Simulation summary

According to r²SCAN, ZnCuIrMn in No. 216 (remark: not the ground state) has a volume of 13 Å³/atom. At the r2SCAN with HSE06 band edges level, an O vacancy defect in orthorhombic Mo$_{3}$Al$_{2}$O$_{12}$ (site 8d at 0.24 0.18 0.49) shows a zero phonon line (hole capture at charge +1) of 2.69 eV, a relaxation energy (hole capture at charge +1) of 1.21 eV, a mean phonon energy (hole capture at charge +1) of 67 meV, a classical barrier to nonradiative capture (hole capture at charge +1) of 0.45 eV, an emission peak if radiative (hole capture at charge +1) of 1.48 eV and an emission width at 300 K (hole capture at charge +1) of 0.72 eV. According to r2SCAN+rVV10, P-43m Cu3NbS4(110) on Cmc21 Ge2ON2(110) has a shortest distance across of 1.86 Å. At the r²SCAN level, GaRhRuSc in No. 47 shows a bulk modulus of 182 GPa. According to r2SCAN+rVV10, C11H4O3S2 in P21 has an electrons per atom (filled shells, C 2p) of 2.5, a band centre from the valence band top (filled shells, C 2p) of -5.46 eV, an electrons per atom (filled shells, H 1s) of 0.7, a band centre from the valence band top (filled shells, H 1s) of -6.43 eV, an electrons per atom (filled shells, O 2p) of 4.6 and a band centre from the valence band top (filled shells, O 2p) of -3.89 eV. According to r²SCAN, MgZr4Ag in P4/mmm (remark: metallic, and in good metals electrons carry most of the heat) has an electronic thermal conductivity by Wiedemann Franz at 300 K of 14 W/(m K), a bulk over shear modulus of 2.55, a longitudinal sound speed of 4.25 km/s, a transverse sound speed of 2.16 km/s, a mean sound speed of 2.42 km/s, a Debye temperature of 256 K and a minimum lattice thermal conductivity of 0.60 W/(m K). According to r2SCAN+U+rVV10, Cu$_{3}$Te$_{2}$O$_{6}$Cl$_{2}$ in No. 12 has an energy above hull of 21 meV/atom, a density of 4.73 g/cm³ and a formation energy with spin-orbit coupling of -0.954 eV/atom. At the r2SCAN+rVV10 with HSE06 band edges level, C on the P site in GeP$_{2}$ in No. 55 (site 4h at 0.05 0.9 0.5) shows a unpaired electrons (charge 0) of 1 and a unpaired electrons (charge -1) of 0.00. According to r2SCAN+U shifted to the HSE06 gap, VKFr$_{2}$F$_{6}$ in No. 166 has an onset of direct absorption at 10 per μm of 7.64 eV, a direct absorption at 589 nm of 0.00 per μm and an efficiency of an ideal solar cell 0.5 μm thick by direct absorption of 0.1 %. At the r²SCAN level, CaBaSi in No. 62 shows an electron mass (along b) of 0.21 m_e, an electron mass (along c) of 0.46 m_e and an electron mass (along a) of 0.58 m_e. According to r²SCAN, Ga$_{5}$RhLa in No. 123 has a volume of 19 Å³/atom. According to r²SCAN, Al$_{3}$Pd$_{4}$Ge in No. 146 has a nearest neighbours (Pd–Ge) of 2.55 Å and a nearest neighbours (Pd–Al) of 2.57 Å.